Compound; Space group; System; Functional; Remark; Result
WNiP8; P-31c; -; r2SCAN; -; "electronic density of states N(EF) with SO coupling 0.17 per eV per atom; atomisation energy per atom including spin-orbit effects 4.18 eV atom⁻¹"
KNaLaNbO5; P4/nmm; Ti on Nb's site; DD-RSH-CAM; further charges may be stable; "charge-state transition level (1+/0) referenced to the VBM 2.43 eV; charge-state transition level (1+/0) under the CBM 4.33 eV; charge-state transition level (0/1-) referenced to the VBM 2.60 eV; charge-state transition level (0/1-) under the CBM 4.16 eV"
IrTbSi3; I4mm, tetragonal; -; r²SCAN + spin-orbit coupling; The undoped crystal's own electrons and holes change the coefficient by 10 μV/K or more up to 10²¹ per cm³ at 300 K, up to 10²¹ at 600 K and up to 10²¹ at 900 K, and the second set's often at heavier doping and lower temperature too. Those values hang on the overlap, and on giving electrons and holes the same relaxation time. In the DFT code and without spin-orbit coupling, HSE06 gives these bands no gap; "S_undoped(300 K) with DOS scattering 6 μV/K; S_undoped(600 K) with DOS scattering 11 μV/K; S_undoped(900 K) with DOS scattering 15 μV/K"
1T-HfSe2; -; [1-100] axis strained uniaxially by -0.8%; HSE06+D3; without LO-TO splitting; ω_max(Γ) 230 cm⁻¹